{"compound": "ZnTe (zinc telluride)", "system": "H_Te, in the growth that favours it most", "method": "r²SCAN+rVV10 with HSE06 band edges", "E_f(q = +1, EF = E_VBM) [eV]": 1.74, "E_f(q = 0, EF = E_VBM) [eV]": 3.45, "E_f(q = -1, EF = E_VBM) [eV]": 4.31, "E_f(q = -2, EF = E_VBM) [eV]": 6.03, "E_f(q = -3, EF = E_VBM) [eV]": 8.34}
{"compound": "amorphous Sr20Ti20O60", "system": "In_Sr, mean over sites", "method": "HSE06", "remark": "this method failed its lab check; a learned potential made the glass", "(0/+) donor level above the valence band [eV]": 3.82, "(0/+) donor level below the conduction band [eV]": 0.98, "(-/0) acceptor level above the valence band [eV]": 2.99, "(-/0) acceptor level below the conduction band [eV]": 1.82, "(-/+) transition level above the valence band [eV]": 3.41, "(-/+) transition level below the conduction band [eV]": 1.40}
{"compound": "KAlGeSe3", "space_group": "P21/m", "method": "r²SCAN+rVV10", "number of electrons in occupied 4p states per Se atom": 4.6, "centre of gravity of the occupied Se 4p states with respect to the top of the valence band [eV]": -2.98}
{"compound": "PtCoNi2Si8 (platinum cobalt nickel silicide)", "space_group": "R-3m", "system": "at 6 GPa", "method": "LDA", "electronic DOS in a window of about ±0.4 eV centered on the Fermi energy [states/eV per atom]": 0.215}
{"compound": "Sr3BiN (strontium bismuth nitride)", "space_group": "Pm-3m", "system": "temperature: 300", "method": "PBEsol", "κL in the highest-conductivity direction (BTE, PBEsol, 300 K) [W m-1 K-1]": 2.92, "average lattice thermal conductivity of the isotopically pure crystal at 300 K (BTE, PBEsol) [W m-1 K-1]": 2.93, "proportion of heat-carrying phonon scattering caused by 4-phonon interactions at 300 K (Peierls-Boltzmann equation, DFT-PBEsol) [%]": 15.0, "phonon mean free path at 50% cumulative lattice thermal conductivity at 300 K (BTE, PBEsol) [nm]": 6.9, "a-axis lattice thermal conductivity at 300 K (BTE, PBEsol) [W m-1 K-1]": 2.92, "κL along b at 300 K (BTE, PBEsol) [W m-1 K-1]": 2.92}
{"compound": "Mo-Cr-Ru-Pt compound MoCrRuPt", "space_group": "Pmmm", "method": "r2SCAN", "G-modulus [GPa]": 134, "Young's modulus of elasticity [GPa]": 340, "ν": 0.26, "mass per unit volume [g/cm3]": 12.9, "bulk modulus B [GPa]": 239, "universal elastic anisotropy index": 0.64}
{"compound": "Co4Pt2Ni2Al3Si", "space_group": "Fmm2", "method": "PBEsol", "electronic DOS in a window of about ±0.4 eV centered on the Fermi energy [states/eV per atom]": 1.093, "GH [GPa]": 26.54, "Hill Young's modulus EH [GPa]": 75.41, "maximum phonon frequency at Γ (simulation cell) [cm-1]": 436.4, "highest spin moment of any atom [Bohr magnetons]": 0.510, "mixing energy relative to Co2PtNiSi2 and Co2PtNiAl2 in the P-4m2 structure [meV atom⁻¹]": -7.410}
{"compound": "BaCaHgP2 (barium calcium mercury phosphide)", "space_group": "P1", "system": "P1 order with 50% unlike pairs", "method": "PET-MAD-S 1.6+D3(BJ) (machine-learned potential)", "cell volume per atom [Å^3/atom]": 27}
{"compound": "Nd2CoPtO6 (neodymium cobalt platinum oxide)", "space_group": "P21/c", "system": "at 300 K", "method": "r²SCAN+U", "κL [W m-1 K-1]": 5.5, "lattice thermal conductivity without isotope scattering [W m-1 K-1]": 5.6, "phonon thermal conductivity κph in grains of size 100 nm [W m-1 K-1]": 3.6, "thermal diffusivity of the lattice [mm²/s]": 2.0, "constant-volume volumetric heat capacity ρc_v [MJ/(m³ K)]": 2.71, "heat-capacity-weighted phonon–phonon linewidth in per cent of frequency": 2.1}
{"compound": "PrFeGe3 (praseodymium iron germanide)", "space_group": "I4mm", "system": "V_Pr×, Pr-rich", "method": "r2SCAN", "formation energy of the unrelaxed defect [eV]": 4.47, "change in the non-4f part of the net moment [Bohr magnetons]": 0.4}
{"compound": "amorphous 94.7HfO2–5.3La2O3 (mol%)", "method": "r²SCAN+rVV10", "remark": "a learned potential made the glass", "dens. [g/cm3]": 9.08}
{"compound": "ScTe4 (scandium telluride)", "space_group": "P4/mcc", "method": "r²SCAN+rVV10", "reflectance at 450 nm [%]": 46, "reflectance at 550 nm [%]": 46, "reflectance at 633 nm [%]": 42, "reflectance at 650 nm [%]": 42}
{"compound": "Ag2Mg3F8 (silver magnesium fluoride)", "space_group": "C2/m", "method": "r2SCAN", "ratio of bulk to shear moduli (K/G)": 3.80, "longitudinal sound velocity [km/s]": 4.54, "S-wave velocity VS [km/s]": 2.00, "mean sound speed [km/s]": 2.26, "Debye temp. [K]": 283, "glass limit of κ_lat [W m-1 K-1]": 0.84}
{"compound": "La-Ru compound La2Ru", "space_group": "Pnma", "method": "r2SCAN", "reflectance trough wavelength [nm]": 580, "reflectivity at the bottom of the spectral dip [%]": 52}
{"compound": "Ga2AsSb(001) with a TaC overlayer", "method": "r²SCAN with HSE06 band edges", "remark": "this method failed a lab check: a barrier's change between two contacts on one III–V crystal; this method failed a lab check: a barrier's change between two nitrides or other such compounds on Si or Ge", "electron barrier height [eV]": 0.05, "hole barrier height [eV]": 0.36}
{"compound": "Ba2HgS5 (barium mercury sulfide)", "space_group": "Pnma", "method": "r²SCAN+rVV10", "E_form [eV atom⁻¹]": -1.4}
{"compound": "Ca-Ag-Tl compound CaAgTl", "space_group": "P-6m2", "method": "r2SCAN", "ωp [eV]": 5.15, "Fermi-surface rms average of vF [×10⁵ m/s]": 7.59, "ρ0 × λ [×10⁻¹⁶ Ω m²]": 15.3, "minimum plasma frequency [eV]": 4.72, "ħω_p (max) [eV]": 5.91, "ρλ product along the best axis [×10⁻¹⁶ Ω m²]": 13.6}
{"compound": "Sr-Ag-In compound Sr6AgIn", "space_group": "I4/mmm", "method": "MACE-MPA-0 (machine-learned potential)", "E_form [eV atom⁻¹]": -0.2}
{"compound": "Ti-Pd-Zn compound Ti4Pd2Zn", "space_group": "R-3m", "method": "r2SCAN", "magnetization M [μ_B/atom]": 0.0}
{"compound": "ZnSb2O6 (zinc antimonate)", "space_group": "P42/mnm", "system": "Zn_i", "method": "r²SCAN with HSE06 band edges", "remark": "further charges may be stable", "(+/2+) double donor level above the valence band [eV]": 2.67, "(+/2+) double donor level below the conduction band [eV]": 0.10, "(0/+) donor level above the valence band [eV]": 2.74, "(0/+) donor level below the conduction band [eV]": 0.02}
{"compound": "YMgNi2Ge2 (yttrium magnesium nickel germanide)", "space_group": "P-3m1", "method": "r2SCAN", "interband part of Im ε(ω) at a photon energy of 0.5 eV": 41, "interband part of Im ε(ω) at a photon energy of 0.75 eV": 25, "interband part of Im ε(ω) at a photon energy of 1 eV": 21, "interband part of Im ε(ω) at a photon energy of 1.25 eV": 15, "interband part of Im ε(ω) at a photon energy of 1.5 eV": 12, "interband part of Im ε(ω) at a photon energy of 2 eV": 10}
{"compound": "Mg3ZnO4 (magnesium zinc oxide)", "space_group": "Pm-3m", "system": "+2% biaxial strain in the (001) plane", "method": "r2SCAN", "mass per unit volume [g/cm3]": 4.362, "average nearest-neighbor distance ⟨dNN⟩ [Å]": 2.080, "shortest O nearest-neighbour distance [Å]": 2.080, "maximum first-shell O–neighbour separation r_max [Å]": 2.151, "out-of-plane strain normal to (001) [%]": -1.396}
{"compound": "Nb-Ni compound NbNi", "space_group": "P21/m", "method": "PBEsol", "lowest optical-branch frequency at the BZ center (negative for an imaginary mode) [cm-1]": 98.65, "electron-phonon coupling strength λ": 0.651, "electron mean free path λ (300 K) [nm]": 2.835}
{"compound": "Cu2NiTeO6", "space_group": "I212121", "method": "r²SCAN+U", "computed Kane energy parameter of the lowest vertical band-to-band transition [eV]": 0.00, "computed blueshift of the optical absorption onset from the electronic band gap [eV]": 0.05, "Δn at 589 nm": 0.153, "index of refraction n for 589 nm light": 2.45}